Calculated properties

Ba2CuBiO6 in I4/mmm | rMS-RPBEl | computed gap between the highest occupied and lowest unoccupied levels: 0.026 eV
SnZrCl6 in R-3, point defect V(Sn)⁰, 32-atom cell | HSE06 | computed gap between the highest occupied and lowest unoccupied levels: 1.411 eV
In3GaSe2S2 in Cm, point defect V(In)⁰ (next to 1 In, 2 S and 1 Se), 24-atom cell | LDA | computed gap between the highest occupied and lowest unoccupied levels: 0.000 eV
YVO3 in Pnma, H substituting for O (4-fold site), 1 in 24 | HSE06 | computed gap between the highest occupied and lowest unoccupied levels: 0.503 eV | total spin moment ms of the cell: 17 μB | maximum atom-resolved spin moment: 1.895 μB
silver indium diselenide (AgInSe2) in R-3m, point defect Pb(Ag), 14.3% Pb | LDA | computed gap between the highest occupied and lowest unoccupied levels: 0.000 eV
SrAuAs in P6_3/mmc | HSE06 | computed gap between the highest occupied and lowest unoccupied levels: 0.038 eV
Fr2AgBiI6 in Fm-3m, Pb substituting for Bi, 1 in 4 | r²SCAN | computed gap between the highest occupied and lowest unoccupied levels: 0.000 eV
ordered AlAs0.125Sb0.875 in P3m1, point defect Cd(Al) (site 6 of 8), 1 in 32 | N12 (remark: doubtful: the moment doesn't fit the electron count, so bands are partly filled on this k-mesh) | computed gap between the highest occupied and lowest unoccupied levels: 0.000 eV
Ge5Si9C2 in Pm, neutral Si-on-Ge antisite (next to 2 Ge and 2 Si), 32-atom cell | LDA | computed gap between the highest occupied and lowest unoccupied levels: 0.000 eV
La2GeMoO8 in I-4, point defect V(Ge)⁰, 48-atom cell | PBEsol | computed gap between the highest occupied and lowest unoccupied levels: 0.482 eV
pyrite platinum pernitride, point defect Ge(N), 1 in 16 | HSE06 | computed gap between the highest occupied and lowest unoccupied levels: 0.000 eV
Mn2RuC6N6 in P-31m, neutral Mn vacancy, 30-atom cell | evGW0@r2SCAN | computed gap between the highest occupied and lowest unoccupied levels: 3.025 eV
Ba2RuAlO6 in R-3m, neutral Ru-on-Al antisite (site 2 of 2), 40-atom cell | PBEsol (remark: not the ground state) | computed gap between the highest occupied and lowest unoccupied levels: 0.000 eV
HgMgSeTe in R3m, point defect In(Hg), 1 in 7 | PBEsol | computed gap between the highest occupied and lowest unoccupied levels: 0.000 eV
TiMnCoSn in F-43m | r2SCAN+rVV10 | computed gap between the highest occupied and lowest unoccupied levels: 0.173 eV
GeSb4Se4 in P-3m1, Si substituting for Ge, 1 in 4 | r2SCAN+rVV10 | computed gap between the highest occupied and lowest unoccupied levels: 0.000 eV